Computed values

Within r2SCAN meta-GGA, CaAgP (P21/m, No. 11) is found to have a modulus of rigidity of 44.8 GPa, a Young's modulus E of 112 GPa, a ν of 0.25, a density of 4.97 g cm⁻³, an incompressibility K of 73.0 GPa and a universal anisotropy of 0.03.
Within r2SCAN meta-GGA, Ti5Sn3S (P63/mcm, No. 193) is found to have a modulus of rigidity of 76.0 GPa, a Young's modulus E of 189 GPa, a ν of 0.24, a density of 6.49 g cm⁻³, an incompressibility K of 120 GPa and a universal anisotropy of 0.02.
Within r2SCAN meta-GGA, Ba4Pd3 (I-43d, No. 220) is found to have a modulus of rigidity of 11.4 GPa, a Young's modulus E of 29.9 GPa, a ν of 0.31, a density of 6.10 g cm⁻³, an incompressibility K of 26.8 GPa and a universal anisotropy of 0.60.
Within r2SCAN meta-GGA, Pd2Ag (I4/mmm, No. 139) is found to have a modulus of rigidity of 52 GPa and a Young's modulus E of 139 GPa.
Within r2SCAN meta-GGA, CaThN2 (R-3m, No. 166) is found to have a modulus of rigidity of 74 GPa and a Young's modulus E of 186 GPa.
Within r2SCAN meta-GGA, AgMg3Se4 (Pm-3m, No. 221) is found to have a modulus of rigidity of 40.2 GPa, a Young's modulus E of 101 GPa, a ν of 0.26, a density of 5.02 g cm⁻³, an incompressibility K of 69.7 GPa and a universal anisotropy of 0.06.
Within r2SCAN meta-GGA, CaLaPd4Al2 (P-6m2, No. 187) is found to have a modulus of rigidity of 29.1 GPa, a Young's modulus E of 77.2 GPa, a ν of 0.33, a density of 6.78 g cm⁻³, an incompressibility K of 70.5 GPa and a universal anisotropy of 0.34.
InAlTe3 (Cm, No. 8) was studied in r2SCAN+rVV10, where its modulus of rigidity equals 16 GPa and its Young's modulus E equals 39 GPa.
La2Zn2O5 (Cc, No. 9) was studied in r2SCAN meta-GGA, where its modulus of rigidity equals 47 GPa and its Young's modulus E equals 125 GPa.
Within r2SCAN+rVV10, bismuth selenobromide (Pnma, No. 62) is found to have a modulus of rigidity of 8.8 GPa, a Young's modulus E of 23.3 GPa, a ν of 0.33, a density of 6.84 g cm⁻³, an incompressibility K of 20.8 GPa and a universal anisotropy of 3.2. As measured, it has a density of 6.94 g/cm³ (298 K, X-ray).
NbPtAl (Imma) was studied in r2SCAN meta-GGA, where its modulus of rigidity equals 124 GPa and its Young's modulus E equals 310 GPa.
KSr2Mg2O2F5 (I4/mmm, No. 139) was studied in r2SCAN+rVV10, where its modulus of rigidity equals 59 GPa and its Young's modulus E equals 147 GPa.
Within r2SCAN meta-GGA, Ni2PdPt3 (P4/mmm, No. 123) is found to have a modulus of rigidity of 91.8 GPa, a Young's modulus E of 243 GPa, a ν of 0.32, a density of 16.2 g cm⁻³, an incompressibility K of 230 GPa and a universal anisotropy of 0.51.
Within r2SCAN meta-GGA, Ra2Ta5O9 (P4/mmm, No. 123) is found to have a modulus of rigidity of 126 GPa and a Young's modulus E of 312 GPa.
Al2BiSb (I-42d, No. 122) was studied in r2SCAN+rVV10, where its modulus of rigidity equals 29.1 GPa, its Young's modulus E equals 73.6 GPa, its ν equals 0.26, its density equals 5.24 g cm⁻³, its incompressibility K equals 51.9 GPa and its universal anisotropy equals 0.51.
Within r2SCAN meta-GGA, Ti3Co3GaGe2 (P-62m, No. 189) is found to have a modulus of rigidity of 87 GPa and a Young's modulus E of 220 GPa.